Calculated properties

formula & symmetry & functional & energy separation between the two highest valence bands [eV] \\
\hline
NdPO4 & P6222 & r2SCAN meta-GGA & 0.13 \\
AgNO3 & Pbca & r2SCAN meta-GGA & 0.10 \\
Sr5Zr3F22 & P21212 & r2SCAN meta-GGA & 0.00 \\
Cs2Ca(SeO3)2 & R-3m, #166 & r2SCAN meta-GGA & 0.02 \\
BaLaMnN4 & P21/m & r2SCAN meta-GGA & 0.00 \\
Ag2HgGeF8 & P2/m, #10 & r2SCAN meta-GGA & 0.03 \\
Sr2NAt & R-3m, #166 & r2SCAN+rVV10 & 0.00 \\
C11H12O5 & Cc & r2SCAN+rVV10 & 0.00 \\
K6PbO5 & I4mm, #107 & r2SCAN meta-GGA & 0.03 \\
PmZn3P3 & P63/mmc, #194 & r2SCAN meta-GGA & 0.00 \\
Ca4ZnO5 & I4 & r2SCAN meta-GGA & 0.00 \\
Cs2Cd2O3 & P21/c & r2SCAN meta-GGA & 0.06 \\
NH4Mg(HSO4)(SO4)·2H2O & P-1, #2 & r2SCAN+rVV10 & 0.09 \\
Tl2DyBiS4 & P2/m, #10 & r2SCAN+rVV10 & 1.05 \\
Cd2O(OH)2 & P-3m1 & r2SCAN+rVV10 & 0.00 \\
BaAl2GeS6 & P1 & r2SCAN meta-GGA & 0.18 \\
K2PdP2 & Cmcm, #63 & r2SCAN+rVV10 & 0.48 \\
C2H3KN10O3 & P21/c, #14 & r2SCAN+rVV10 & 0.00 \\
Na2BiAuCl6 & P1, #1 & r2SCAN+rVV10 & 0.33 \\
KNaPo & Pnma, #62 & r2SCAN+rVV10 & 0.02 \\
Li2Pb3Br8 & C2/m, #12 & r2SCAN+rVV10 & 0.07 \\
RbPb2YCl8 & P2/m, #10 & r2SCAN+rVV10 & 0.11 \\
Zr2FePtSb2 & I-42d, #122 & r2SCAN meta-GGA & 0.00 \\
C14H12N6S2 & P-1, #2 & r2SCAN+rVV10 & 0.01 \\
CsScGeSe3 & P21/m, #11 & r2SCAN+rVV10 & 0.49 \\
orthorhombic Sr2Ge & Pnma & r2SCAN meta-GGA & 0.00 \\
rhombohedral CsGeBr3 & R3m & r2SCAN+rVV10 & 2.15 \\
Na2PtC2 & P-3m1 & r2SCAN meta-GGA & 0.00 \\
KPH2S4 & I222, #23 & r2SCAN meta-GGA & 0.46 \\
Rb2AuI & R-3m, #166 & r2SCAN+rVV10 & 0.49 \\
CeOBr2 & P63/mmc, #194 & r2SCAN+rVV10 & 0.00 \\
BiCd(BF4)F6 & P21/c, #14 & r2SCAN meta-GGA & 0.00 \\